{"compound": "wurtzite AlN", "space_group": "P63mc", "system": "Ti on Al's site", "method": "DD-RSH-CAM", "zero phonon line (hole capture at charge 0) [eV]": 3.63, "relaxation energy (hole capture at charge 0) [eV]": 0.93, "mean phonon energy (hole capture at charge 0) [meV]": 89, "lower bound on the Huang Rhys factor (hole capture at charge 0)": 10.4}
{"compound": "ZnInGaO4 (IGZO)", "space_group": "R3m, #160", "system": "W_Ga", "method": "HSE", "zero phonon line (hole capture at charge +2) [eV]": 1.91, "relaxation energy (hole capture at charge +2) [eV]": 0.97, "mean phonon energy (hole capture at charge +2) [meV]": 84, "lower bound on the Huang Rhys factor (hole capture at charge +2)": 11.6, "classical barrier to nonradiative capture (hole capture at charge +2) [eV]": 0.22}
{"compound": "scheelite-type calcium molybdenum oxide", "space_group": "I4_1/a, #88", "system": "C_O", "method": "r2SCAN with HSE06 band edges", "remark": "further charges may be stable", "zero phonon line (electron capture at charge +4) [eV]": 2.53, "relaxation energy (electron capture at charge +4) [eV]": 0.84, "mean phonon energy (electron capture at charge +4) [meV]": 73, "lower bound on the Huang Rhys factor (electron capture at charge +4)": 11.5, "classical barrier to nonradiative capture (electron capture at charge +4) [eV]": 0.85, "emission peak if radiative (electron capture at charge +4) [eV]": 1.69}
{"compound": "zircon-type scandium orthovanadate", "system": "vanadium-on-scandium antisite", "method": "DD-RSH-CAM", "remark": "further charges may be stable", "zero phonon line (electron capture at charge +1) [eV]": 3.74, "relaxation energy (electron capture at charge +1) [eV]": 1.07, "mean phonon energy (electron capture at charge +1) [meV]": 97, "classical barrier to nonradiative capture (electron capture at charge +1) [eV]": 1.66, "emission peak if radiative (electron capture at charge +1) [eV]": 2.67, "emission width at 300 K (electron capture at charge +1) [eV]": 0.78}
{"compound": "Rb2GeS3", "space_group": "C2/m", "system": "P on S's site, site 4g at 0 0.26 0", "method": "r2SCAN+rVV10 with HSE06 band edges", "zero phonon line (hole capture at charge -1) [eV]": 1.75, "relaxation energy (hole capture at charge -1) [eV]": 0.61, "mean phonon energy (hole capture at charge -1) [meV]": 28, "lower bound on the Huang Rhys factor (hole capture at charge -1)": 21.9, "classical barrier to nonradiative capture (hole capture at charge -1) [eV]": 0.52, "emission peak if radiative (hole capture at charge -1) [eV]": 1.13}
{"compound": "V2O3(SeO3)2", "space_group": "P2_1/c, #14", "system": "S_O, site 4e at 0.06 0.54 0.84", "method": "r2SCAN+rVV10 with HSE06 band edges", "remark": "further charges may be stable", "zero phonon line (electron capture at charge +1) [eV]": 2.07, "relaxation energy (electron capture at charge +1) [eV]": 0.74, "mean phonon energy (electron capture at charge +1) [meV]": 54, "lower bound on the Huang Rhys factor (electron capture at charge +1)": 13.7, "classical barrier to nonradiative capture (electron capture at charge +1) [eV]": 0.60, "emission peak if radiative (electron capture at charge +1) [eV]": 1.33}
{"compound": "CsHoCdTe3", "space_group": "Cmcm, #63", "system": "F_Te, site 8f at 0 0.38 0.54", "method": "r2SCAN+rVV10 with HSE06 band edges", "remark": "further charges may be stable", "zero phonon line (hole capture at charge -1) [eV]": 1.23, "relaxation energy (hole capture at charge -1) [eV]": 0.72, "mean phonon energy (hole capture at charge -1) [meV]": 15, "lower bound on the Huang Rhys factor (hole capture at charge -1)": 46.9, "classical barrier to nonradiative capture (hole capture at charge -1) [eV]": 0.09, "emission peak if radiative (hole capture at charge -1) [eV]": 0.51}
{"compound": "Li2ZnSnSe4", "space_group": "Pc, #7", "system": "N_Se, site 2a at 0.12 0.18 0.5", "method": "r2SCAN with HSE06 band edges", "remark": "further charges may be stable", "zero phonon line (electron capture at charge 0) [eV]": 1.69, "relaxation energy (electron capture at charge 0) [eV]": 0.46, "mean phonon energy (electron capture at charge 0) [meV]": 35, "lower bound on the Huang Rhys factor (electron capture at charge 0)": 13.1, "classical barrier to nonradiative capture (electron capture at charge 0) [eV]": 0.84, "emission peak if radiative (electron capture at charge 0) [eV]": 1.24}
{"compound": "GaPSeS3", "space_group": "P1, #1", "system": "v_Se", "method": "r2SCAN with HSE06 band edges", "zero phonon line (hole capture at charge -1) [eV]": 2.04, "relaxation energy (hole capture at charge -1) [eV]": 0.73, "mean phonon energy (hole capture at charge -1) [meV]": 27, "lower bound on the Huang Rhys factor (hole capture at charge -1)": 27.6, "classical barrier to nonradiative capture (hole capture at charge -1) [eV]": 0.58, "emission peak if radiative (hole capture at charge -1) [eV]": 1.31}
{"compound": "SrSnO3", "space_group": "Imma", "system": "interstitial O", "method": "r2SCAN with HSE06 band edges", "remark": "further charges may be stable; The perfect crystal gains by a distortion that a defect or a carrier set off in another calculation, so it is probably unstable at 0 K, and these numbers are for the undistorted form", "zero phonon line (electron capture at charge +1) [eV]": 2.43, "relaxation energy (electron capture at charge +1) [eV]": 0.83, "mean phonon energy (electron capture at charge +1) [meV]": 70, "classical barrier to nonradiative capture (electron capture at charge +1) [eV]": 0.77, "emission peak if radiative (electron capture at charge +1) [eV]": 1.60, "emission width at 300 K (electron capture at charge +1) [eV]": 0.61}
{"compound": "Pd(IO3)2 (palladium(II) iodate)", "space_group": "Pbca, #61", "system": "F_O, site 8c at 0.24 0.72 0.29", "method": "r2SCAN+rVV10 with HSE06 band edges", "zero phonon line (electron capture at charge +1) [eV]": 1.57}
{"compound": "cubic Y2O3", "space_group": "Ia-3", "system": "Ba on Y's site, site 8a at 0 0 0", "method": "DD-RSH-CAM", "remark": "further charges may be stable", "zero phonon line (electron capture at charge 0) [eV]": 5.05, "relaxation energy (electron capture at charge 0) [eV]": 1.36, "mean phonon energy (electron capture at charge 0) [meV]": 47, "lower bound on the Huang Rhys factor (electron capture at charge 0)": 28.6, "classical barrier to nonradiative capture (electron capture at charge 0) [eV]": 2.51, "emission peak if radiative (electron capture at charge 0) [eV]": 3.69}